First-principles data

[r2SCAN+SOC] BaSc2O7B2 (R32): valence-band spin splitting Δv = 0.00 meV, conduction-electron spin splitting = 0.00 meV
[r2SCAN+SOC] C4H5N3O5 (Cmc21): valence-band spin splitting Δv = 0.00 meV, conduction-electron spin splitting = 0.00 meV